Ca3MgPd8 (R3m) | r2SCAN | colour CIELAB (L*): 80 | colour CIELAB (a*): 1 | colour CIELAB (b*): 6 | colour CIELAB (C*): 6
FrInPb (P4/nmm, no. 129) | r2SCAN | resistivity times mean free path along worst axis: 325 ×10⁻¹⁶ Ω m²
ordered Cs0.5Na0.5Br (P4/nmm, no. 129), +0.75% biaxial strain in the (001) plane | r2SCAN (remark: doubtful: the cell isn't fully relaxed) | mean electron mass: 0.37 electron masses
ordered zinc-blende Si0.5Ge0.5, interstitial vanadium diffusion, neutral, unpaired electrons: 1 | RPA+ on HSE06's orbitals (remark: If the spin changes on the way, to 5 unpaired electrons, the barrier in r2SCAN could be as low as 0.89 eV; If the spin changes on the way, to 5 unpaired electrons, the barrier in HSE06 could be as low as 0.68 eV; If the spin changes on the way, to 3 unpaired electrons, the barrier in r2SCAN could be as low as 1.07 eV; If the spin changes on the way, to 3 unpaired electrons, the barrier in HSE06 could be as low as 0.86 eV) | migration barrier (in all three dimensions): 1.58 eV
(10-14)-oriented ordered Hg0.5Cd0.5Te surface (R3m, no. 160), half a layer of HgCd termination above 2 Te, from the bulk band edges | r2SCAN+rVV10 | surface electron affinity: 4.91 eV
Sb3Sr2Zn2 (C2/m, no. 12) | r2SCAN+SOC | r2SCAN gap with the coupling: 0.07 eV
CLa4O3 (Cmmm, no. 65) | r2SCAN | field gradient Vzz (C): 0.11 ×10²¹ V/m² | field gradient's asymmetry (C): 0.05
GaNi6Pt5 (Immm, no. 71) | r2SCAN | plasma frequency: 4.52 eV | rms Fermi velocity: 3.09 ×10⁵ m/s | resistivity times mean free path: 10.4 ×10⁻¹⁶ Ω m² | lowest plasma frequency: 4.40 eV | highest plasma frequency: 4.62 eV | resistivity times mean free path along best axis: 9.28 ×10⁻¹⁶ Ω m²
Zr3Ga2 contact on SiGe(110) | r2SCAN | interface energy: 0.04 J/m²
Ag7SnSr2 (P-4m2, no. 115) | r2SCAN | calculated band gap with spin-orbit coupling: 0.00 eV
BrPSe (P21/c, no. 14) | r2SCAN+rVV10 | mean electron mass: 1.10 electron masses
Cu2Ti3Zr2 (R3m, no. 160) | r2SCAN | resistivity times mean free path along worst axis: 24.8 ×10⁻¹⁶ Ω m²
(100)-oriented Fe4MnSi3 surface (Amm2, no. 38), slab: large | learned potential, on a structure that it relaxed and DFT didn't | adsorption energy of COOH by a learned potential, on a structure that it relaxed and DFT didn't: -1.18 eV | adsorption energy of HCOO by a learned potential, on a structure that it relaxed and DFT didn't: -2.06 eV | adsorption energy of COOH less that of HCOO by a learned potential, on a structure that it relaxed and DFT didn't: 0.872 eV
Hg2MoO4 (Pc, no. 7) | r2SCAN | calculated Kane energy of the transition across the least direct gap: 0.10 eV
Rh3Sn2Sr (P6/mmm, no. 191) | r2SCAN | mean Bader basin volume (Sr): 19.2 Å³ | mean Bader basin volume (Rh): 21.9 Å³ | mean Bader basin volume (Sn): 18.7 Å³
Cl6MnNa2Sr (R3, no. 146) | r2SCAN+U+rVV10 | magnetisation: 0.23 T